Q: What does r2SCAN+SOC give for electrons in RbSc3F10 [Pmma]?
A: The S at carrier concentration 1e+18 cm⁻³ and T = 900 K is -815 μV K⁻¹, the S at carrier concentration 1e+19 cm⁻³ and T = 900 K is -616 μV K⁻¹, the S at carrier concentration 1e+20 cm⁻³ and T = 900 K is -418 μV K⁻¹ and the S at carrier concentration 1e+21 cm⁻³ and T = 900 K is -222 μV K⁻¹.

Q: What does r2SCAN+SOC give for holes in CaSr4S5 [I4/mmm]?
A: The S at carrier concentration 1e+18 cm⁻³ and T = 900 K is 724 μV K⁻¹, the S at carrier concentration 1e+19 cm⁻³ and T = 900 K is 526 μV K⁻¹, the S at carrier concentration 1e+20 cm⁻³ and T = 900 K is 331 μV K⁻¹ and the S at carrier concentration 1e+21 cm⁻³ and T = 900 K is 161 μV K⁻¹.

Task: estimate the r2SCAN+SOC result for conduction electrons in ZnY2S4 [Pnma].
Answer: S at carrier concentration 1e+18 cm⁻³ and T = 900 K -712 μV K⁻¹, S at carrier concentration 1e+19 cm⁻³ and T = 900 K -514 μV K⁻¹, S at carrier concentration 1e+20 cm⁻³ and T = 900 K -317 μV K⁻¹ and S at carrier concentration 1e+21 cm⁻³ and T = 900 K -133 μV K⁻¹

Q: What does HSE06+SOC give for conduction electrons in Al3Ru4B2 [P4/mmm]?
A: The S at carrier concentration 1e+18 cm⁻³ and T = 900 K is 2 μV K⁻¹, the S at carrier concentration 1e+19 cm⁻³ and T = 900 K is 2 μV K⁻¹, the S at carrier concentration 1e+20 cm⁻³ and T = 900 K is 2 μV K⁻¹ and the S at carrier concentration 1e+21 cm⁻³ and T = 900 K is 2 μV K⁻¹.

Task: estimate the HSE06+SOC result for conduction electrons in Hg3Bi2S2Cl8 [C2/m].
Answer: S at carrier concentration 1e+18 cm⁻³ and T = 900 K -714 μV K⁻¹, S at carrier concentration 1e+19 cm⁻³ and T = 900 K -515 μV K⁻¹, S at carrier concentration 1e+20 cm⁻³ and T = 900 K -316 μV K⁻¹ and S at carrier concentration 1e+21 cm⁻³ and T = 900 K -112 μV K⁻¹

Task: estimate the HSE06+SOC result for conduction electrons in SnInF3 [Cm].
Answer: S at carrier concentration 1e+18 cm⁻³ and T = 900 K -740 μV K⁻¹, S at carrier concentration 1e+19 cm⁻³ and T = 900 K -542 μV K⁻¹, S at carrier concentration 1e+20 cm⁻³ and T = 900 K -345 μV K⁻¹ and S at carrier concentration 1e+21 cm⁻³ and T = 900 K -158 μV K⁻¹